DFT results

According to DFT-r2SCAN, hexagonal Er5 Ga3 (P63/mcm) has a hydrostatic bulk modulus of 63.3 GPa.

At the DFT-r2SCAN level, ScMoO4F (C2/m) shows a hydrostatic bulk modulus of 19.8 GPa.

According to DFT-r2SCAN, monoclinic Au3 Sc2 Zr1 (P2/m) has a hydrostatic bulk modulus of 114 GPa.

At the DFT-r2SCAN level, tetragonal La1 O4 Pd2 (I41/a) shows a hydrostatic bulk modulus of 143 GPa.

According to r²SCAN+U, γ-tungsten oxide (W18O49) has a hydrostatic bulk modulus of 190 GPa.

According to DFT-r2SCAN, rhombohedral Ag1 In2 Mg1 Sc4 (R-3m) has a hydrostatic bulk modulus of 72.4 GPa.